According to PBEsol against the same mixture relaxed again, Sn2TmZn [P4/nmm, #129] (compare: mixture) has a PBEsol energy relative to the mixture of competing phases of -29 meV per atom.